Simulation summary

Calculations on MgNi3O4 (space group Pm-3m, no. 221) with r2SCAN meta-GGA yield a magnetic moment of 0.00 μB/formula unit.
Calculations on Bi4MnGa7O18 (space group P2, no. 3) with PBE+U (remark: another spin order may be lower) yield a net moment of 3.99 μB per formula unit.